First-principles data

[r2SCAN+rVV10] C14H17N3O5 (P-1, No. 2): electron density-of-states effective mass = 11 mₑ, effective density of states in the conduction band at 300 K = 8.9e+20 per cm³, CB1–CB2 separation = 0.01 eV, hole effective mass mp* = 29 mₑ, mh* (DOS) = 14 mₑ, hole effective density of states (Nv) at 300 K = 1.4e+21 per cm³
[DFT (r2SCAN)] α-neodymium metaborate: electron density-of-states effective mass = 7.1 mₑ, effective density of states in the conduction band at 300 K = 4.7e+20 per cm³, CB1–CB2 separation = 0.29 eV, hole effective mass mp* = 2.4 mₑ, mh* (DOS) = 4.0 mₑ, hole effective density of states (Nv) at 300 K = 2e+20 per cm³
[DFT (r2SCAN)] K3NaTe2O8 (P-3m1, No. 164): electron density-of-states effective mass = 0.58 mₑ, effective density of states in the conduction band at 300 K = 1.1e+19 per cm³, CB1–CB2 separation = 1.09 eV, hole effective mass mp* = 4.0 mₑ, mh* (DOS) = 5.5 mₑ, hole effective density of states (Nv) at 300 K = 3.2e+20 per cm³
[r2SCAN+rVV10] C4H10Cl4NbS2 (P21): electron density-of-states effective mass = 9.8 mₑ, effective density of states in the conduction band at 300 K = 7.7e+20 per cm³, CB1–CB2 separation within the CBM spin channel = 0.00 eV, energy of the opposite-spin conduction band minimum above the CBM = 0.39 eV, hole effective mass mp* = 35 mₑ, mh* (DOS) = 14 mₑ
[DFT (r2SCAN)] Na3AgNp3S8 (R-3m, No. 166): electron density-of-states effective mass = 9.2 mₑ, effective density of states in the conduction band at 300 K = 7.1e+20 per cm³, CB1–CB2 separation within the CBM spin channel = 0.00 eV, hole effective mass mp* = 1.2 mₑ, mh* (DOS) = 2.4 mₑ, hole effective density of states (Nv) at 300 K = 9.2e+19 per cm³
[r2SCAN+rVV10] C2H5Cl3O (Pca21, No. 29): electron density-of-states effective mass = 10 mₑ, effective density of states in the conduction band at 300 K = 8.2e+20 per cm³, CB1–CB2 separation = 0.00 eV, hole effective mass mp* = 36 mₑ, mh* (DOS) = 25 mₑ, hole effective density of states (Nv) at 300 K = 3.2e+21 per cm³
[r2SCAN+U] Ba3Cr2TaO9 (Ama2, No. 40): electron density-of-states effective mass = 5.5 mₑ, effective density of states in the conduction band at 300 K = 3.3e+20 per cm³, CB1–CB2 separation within the CBM spin channel = 2.51 eV, hole effective mass mp* = 4.6 mₑ, mh* (DOS) = 6.0 mₑ, hole effective density of states (Nv) at 300 K = 3.7e+20 per cm³
[DFT (r2SCAN)] SmY3V4O16 (C222): electron density-of-states effective mass = 1.2 mₑ, effective density of states in the conduction band at 300 K = 3.3e+19 per cm³, CB1–CB2 separation = 0.35 eV, hole effective mass mp* = 4.5 mₑ, mh* (DOS) = 6.2 mₑ, hole effective density of states (Nv) at 300 K = 3.9e+20 per cm³
[r2SCAN+rVV10] CsTl2SbBr6 (R3, No. 146): electron density-of-states effective mass = 5.7 mₑ, effective density of states in the conduction band at 300 K = 3.4e+20 per cm³, CB1–CB2 separation = 0.10 eV, hole effective mass mp* = 3.2 mₑ, mh* (DOS) = 3.5 mₑ, hole effective density of states (Nv) at 300 K = 1.6e+20 per cm³
[DFT (r2SCAN)] AgCuAsO4 (I-4, No. 82): electron density-of-states effective mass = 11 mₑ, effective density of states in the conduction band at 300 K = 8.9e+20 per cm³, CB1–CB2 separation within the CBM spin channel = 0.69 eV, hole effective mass mp* = 3.5 mₑ, mh* (DOS) = 5.5 mₑ, hole effective density of states (Nv) at 300 K = 3.3e+20 per cm³
[DFT (r2SCAN)] BaMgMo2O8 (P-3m1, No. 164): electron density-of-states effective mass = 15 mₑ, effective density of states in the conduction band at 300 K = 1.4e+21 per cm³, CB1–CB2 separation = 0.00 eV, hole effective mass mp* = 3.5 mₑ, mh* (DOS) = 5.3 mₑ, hole effective density of states (Nv) at 300 K = 3e+20 per cm³
[r2SCAN+rVV10] C17H16Br2N2 (P21, No. 4): electron density-of-states effective mass = 2.8 mₑ, effective density of states in the conduction band at 300 K = 1.2e+20 per cm³, CB1–CB2 separation = 0.00 eV, hole effective mass mp* = 9.4 mₑ, mh* (DOS) = 8.4 mₑ, hole effective density of states (Nv) at 300 K = 6.1e+20 per cm³